DFT results

With PBEsol, we obtain for trigonal Mo3MnSn2C2 (P3m1) a unit-cell volume of 110.5 Å³ and a number of atoms in the cell of 8.